Task: estimate the r²SCAN+rVV10 result for GaC₃N₅ (space group Pmmn).
Answer: conventional cell volume 354.6 Å³ and number of formula units Z 4

Task: estimate the rev-vdW-DF2 result for Sn7GeTe8 (space group Cm).
Answer: cell volume (32 atoms) 1012 Å³

Task: estimate the r2SCAN result for Li₂Mg₃Ge₂Se₈ (space group P2₁).
Answer: unit-cell volume (30 atoms) 767.4 Å³

Q: What does MEAM (force field) give for Co₇Pt (space group Fm3̄m)?
A: The unit-cell volume is 386.9 Å³, the number of formula units Z is 4 and the volume per atom is 12.09 Å³.

Q: What does revPBE give for BiGaN₂ (space group R3̄m)?
A: The unit-cell volume (hexagonal axes) is 166.6 Å³ and the number of formula units Z is 3.

Q: What does r2SCAN give for HfTa₅C₃ (space group P31m)?
A: The unit cell volume is 127.4 Å³ and the number of atoms in the cell is 9.

Task: estimate the LDA result for GaAl₃PSb₂As (space group Pm).
Answer: unit-cell volume 195.4 Å³ and number of formula units Z 1

Q: What does rVV10 give for TaS₂ (space group P4₂/mnm)?
A: The volume of the unit cell (6 atoms) is 124.4 Å³.